DFT results

cubic HfZrW4 in No. 216 was studied in DFT (PBEsol), where its cell volume equals 432.2 Å³ and its number of formula units Z equals 4.

Na2BiSbS4 in P2/m was studied in r2SCAN meta-GGA, where its unit cell volume equals 187.0 Å³ and its number of atoms in the cell equals 8.

Si3Ge in Fm-3m was studied in PET-OMat-S (machine-learned potential), where its unit-cell volume equals 255.1 Å³ and its number of formula units Z equals 4.

tetragonal gold in No. 139 was studied in SevenNet-0 (machine-learned potential), where its unit-cell volume equals 36.76 Å³, its number of atoms in the cell equals 2 and its volume per atom equals 18.38 Å³.

Within DFT (PBEsol), orthorhombic La2NiN2 in No. 69 is found to have a volume of the unit cell of 329.7 Å³ and a number of formula units Z of 4.

Within r2SCAN meta-GGA, tetragonal Hf2Ni2Au in No. 127 is found to have a cell volume (Z = 2) of 157.4 Å³.

Within PET-MAD-S 1.6+D3(BJ) (machine-learned potential), monoclinic HfMoO5 in No. 6 is found to have a cell volume of 93.30 Å³, a number of formula units Z of 1 and a volume per atom of 13.33 Å³.

Within r2SCAN meta-GGA, orthorhombic Ni4GaGe in No. 31 is found to have a cell volume V (Z = 2) of 137.2 Å³.

Within DFT (PBEsol), trigonal AlAgMo2O8 in No. 164 is found to have a conventional cell volume (Z = 1) of 167.5 Å³.

cubic Cs2Pb2O3 in No. 199 was studied in HSE06 hybrid DFT, where its unit cell volume equals 773.5 Å³ and its number of formula units Z equals 4.

Within r2SCAN meta-GGA, cubic BaAl3O(BO3)3 in No. 198 is found to have a unit cell volume of 990.8 Å³ and a number of formula units Z of 4.

Within GFN1-xTB (tight binding), cubic In4PN3 in No. 215 is found to have a unit cell volume (Z = 1) of 157.1 Å³ and a volume per atom of 19.64 Å³.

Within SevenNet-0 (machine-learned potential), CaYSbS in P4/mmm is found to have a cell volume (4 atoms) of 110.3 Å³.

Within revTPSS, α-arsenic is found to have a conventional cell volume (hexagonal axes) of 128.6 Å³, a number of atoms in the cell of 6 and a volume per atom of 21.43 Å³.

Cd2ZnTe3 in P3m1 was studied in DFT (PBEsol), where its unit cell volume equals 192.1 Å³ and its number of atoms in the cell equals 6.

Within r2SCAN meta-GGA, tetragonal AgCuInGaTe4 in No. 82 is found to have a unit cell volume of 487.5 Å³ and a number of formula units Z of 2.

Within HSE06+D3, orthorhombic (NO2)8(PBrF5)(PF6)7 in No. 38 is found to have a unit cell volume of 2096 Å³ and a number of atoms in the cell of 160.

rock-salt PbSe in Fm-3m was studied in WC, where its unit-cell volume (8 atoms) equals 226.1 Å³.

In5AlP5Sb in Pmm2 was studied in GFN1-xTB (tight binding), where its unit cell volume (12 atoms) equals 317.6 Å³.

Within DFT (PBE), orthorhombic Hf3Ge3N8 in No. 44 is found to have a unit cell volume of 342.4 Å³ and a number of atoms in the cell of 28.

Within r2SCAN meta-GGA, orthorhombic gallium sesquiselenide is found to have a cell volume (10 atoms) of 253.1 Å³.

Within r2SCAN meta-GGA, Zr6In3C4 in P63/mmc is found to have a cell volume V of 450.1 Å³ and a number of atoms in the cell of 26.

rhombohedral PdCdF6 in No. 148 was studied in DFT-LDA, where its cell volume (hexagonal axes) equals 301.1 Å³, its number of atoms in the cell equals 24 and its volume per atom equals 12.54 Å³.

Within DFT (PBEsol), Na3LiCl4 in Pm-3m is found to have a cell volume V of 166.0 Å³ and a number of atoms in the cell of 8.

NiAs-type TiAs in P63/mmc was studied in vdW-DF3-opt1, where its cell volume (4 atoms) equals 69.45 Å³.

Within DFT (PBEsol), tetragonal Hf2Ge in No. 140 is found to have a unit cell volume (Z = 4) of 225.4 Å³.

tetragonal ordered Hg0.5Zn0.5Te in No. 115 was studied in PBE+D4, where its unit cell volume equals 127.7 Å³ and its number of atoms in the cell equals 4.

orthorhombic Cs7BiTe in No. 38 was studied in rev-vdW-DF2, where its volume of the unit cell (Z = 2) equals 1139 Å³.

Within HSE06 hybrid DFT, tetragonal barium dioxide is found to have a unit cell volume (Z = 2) of 99.13 Å³.

Within LAK, monoclinic Zr2GeSiO8 in No. 12 is found to have a unit cell volume of 261.9 Å³, a number of formula units Z of 2 and a volume per atom of 10.91 Å³.

Within HSE06 hybrid DFT, tetragonal Ir2CdGa in No. 123 is found to have a volume of the conventional unit cell of 60.39 Å³ and a number of atoms in the cell of 4.

Within r2SCAN meta-GGA, tetragonal Rh2CuGa in No. 123 is found to have a volume of the unit cell (4 atoms) of 52.24 Å³ and a volume per atom of 13.06 Å³.